B82-AlZr2, isolated Mg impurity by DFT (r2SCAN) (remark: it replaces Zr; with a chemical potential of -0.03 eV for the replaced atom) → ΔH_sol (elemental solute reference) 0.24 eV
Ti3P-type Nb3Si, isolated Ti impurity by DFT (r2SCAN) (remark: it replaces Nb; with a chemical potential of 0.0 eV for the replaced atom) → ΔH_sol (elemental solute reference) -0.18 eV
rock-salt ZrN (Fm-3m), dilute Sn solute by DFT (r2SCAN) (remark: it replaces Zr; with a chemical potential of -2.72 eV for the replaced atom) → ΔH_sol (elemental solute reference) 3.51 eV
tetragonal YC2 (I4/mmm), dilute Ti solute on Y's site by DFT (r2SCAN) (remark: with a chemical potential of -1.24 eV for the replaced atom) → ΔH_sol (elemental solute reference) 0.68 eV
YNi2Si (Pnma), dilute Ga solute by DFT (r2SCAN) (remark: it replaces Si; with a chemical potential of -1.57 eV for the replaced atom) → ΔH_sol (elemental solute reference) -0.96 eV
PdErAs (Pnma, no. 62), isolated Al impurity by DFT (r2SCAN) (remark: it replaces Er; with a chemical potential of -3.15 eV for the replaced atom) → ΔH_sol (elemental solute reference) 0.50 eV
Ti2CN (P4/mmm, no. 123), isolated Al impurity by DFT (r2SCAN) (remark: it replaces Ti; with a chemical potential of -2.06 eV for the replaced atom) → ΔH_sol (elemental solute reference) -0.02 eV
fcc iridium (Fm-3m, no. 225), isolated Ca impurity by DFT (r2SCAN) (remark: it replaces Ir) → ΔH_sol (elemental solute reference) 0.66 eV, heat of solution ΔH_sol at the solubility limit 2.29 eV, ΔV 5.7 Å³ per solute atom, binding energy Eb of the most strongly bound adjacent solute–vacancy pair 0.18 eV
MoGe2 (Pnma), dilute Ga solute by DFT (r2SCAN) (remark: it replaces Ge; with a chemical potential of -0.14 eV for the replaced atom) → ΔH_sol (elemental solute reference) -0.02 eV
V3S (P4_2/nbc, no. 133), isolated In impurity by DFT (r2SCAN) (remark: it replaces S; with a chemical potential of -2.64 eV for the replaced atom) → ΔH_sol (elemental solute reference) 1.78 eV
dinickel boride (I4/mcm, no. 140), dilute Mg substitutional on Ni (MgNi) by DFT (r2SCAN) (remark: with a chemical potential of -0.31 eV for the replaced atom) → ΔH_sol (elemental solute reference) 0.29 eV
VTiN2 (P4/mmm, no. 123), isolated Rh impurity by DFT (r2SCAN) (remark: it replaces V; with a chemical potential of -1.68 eV for the replaced atom) → ΔH_sol (elemental solute reference) 2.60 eV